DFT results

Fe₃GaSi₂ (P6/mmm) | r2SCAN | shear modulus 97 GPa | Young's modulus 240 GPa
Sr₂NiPt (R3m) | r2SCAN+rVV10 | net magnetic moment 0.0 μB per atom
Ba₂Pd₆GaAs (R-3m) | r2SCAN | interband ε2 (3 eV) 9.8 | interband ε2 (5 eV) 4.9
MnNi₇As₂Te₂ (I4/mmm) | r2SCAN | electrons per atom (filled shells, As 4p) 3.7 | band centre from the Fermi level (filled shells, As 4p) -3.89 eV | electrons per atom (filled shells, Te 5s) 1.9 | band centre from the Fermi level (filled shells, Te 5s) -12.04 eV | electrons per atom (filled shells, Te 5p) 4.2 | band centre from the Fermi level (filled shells, Te 5p) -4.09 eV